At the r2SCAN+rVV10 with HSE06 band edges level, Hf2TeS6 (C2/m) shows an n-type doping limit (E_CBM − EF) of 0.34 eV. At the r2SCAN meta-GGA level, GaRhF6 (Imma) shows a mean atomic volume of 16.5 Å³/atom. At the r2SCAN meta-GGA level, monoclinic Ni3CoSi4 (Pm, monoclinic) shows a per-atom electron population of the occupied Co(3d) states of 8.1, an EF-referenced center of mass of the occupied Co 3d partial DOS of -2.26 eV, a per-atom electron population of the occupied Ni(3d) states of 8.9, an EF-referenced center of mass of the occupied Ni 3d partial DOS of -2.95 eV, a per-atom electron population of the occupied Si(3p) states of 2.9 and an EF-referenced center of mass of the occupied Si 3p partial DOS of -4.61 eV. At the PET-OMat-S (machine-learned potential) level, Ag6SeO6 (R-3) (-1% biaxial strain in the (11-20) plane) shows a mean atomic volume of 14.3 Å³/atom. At the DFT (PBEsol) level, orthorhombic TaMo2TiSi4 (Pmm2, orthorhombic) (under uniaxial strain of -3% in the [010] direction) shows a lowest zone-center optical phonon frequency (negative if imaginary) of 49.28 cm⁻¹. At the r2SCAN+rVV10 level, orthorhombic ScSe2S (Cmcm, orthorhombic) shows an elastic constant C44 of 15.0 GPa, an elastic constant C55 of 72.4 GPa and an elastic constant C66 of 15.1 GPa. According to AM05, hexagonal Rh3Ir (P-6m2, hexagonal) has a DOS within ~0.2 eV of EF of 1.468 states/eV per atom and a mean Fermi velocity ⟨vF⟩ of 4.120 10⁵ m/s. At the HSE06 + spin-orbit coupling level, mobile holes (h⁺) in monoclinic ordered SnSe0.5S1.5 (Pm, monoclinic) shows a maximum PF/τ at 300 K of 11 ×10¹⁰ W/(m K² s), a maximum PF/τ at 600 K of 23 ×10¹⁰ W/(m K² s) and a maximum PF/τ at 900 K of 38 ×10¹⁰ W/(m K² s). According to HSE06 hybrid DFT, orthorhombic AgV5 (Cmmm, orthorhombic) (remark: doubtful: it includes the strain energy of another functional's geometry) has a ΔHf of 0.16 eV per atom. At the DFT (PBEsol) level, tetragonal Al5Sc4Ba (P4/mmm, tetragonal) shows a mean atomic volume of 21.0 Å³/atom. According to r2SCAN meta-GGA, hexagonal IrRhCo6 (P-6m2, hexagonal) has a (ρλ)_max (worst transport axis) of 10.9 ×10⁻¹⁶ Ω m² and a spin polarization P of the electric current of 28 %. At the r2SCAN meta-GGA level, Ba2BiSbO6 (R-3) shows an electron Fröhlich coupling constant of 1.66, an Eb (electron polaron) of 95 meV, an electron-polaron mass m_pol of 0.50 mₑ, a hole Fröhlich parameter αh of 2.90, a polaron binding energy for holes of 168 meV and a polaron-renormalized hole effective mass of 2.0 mₑ.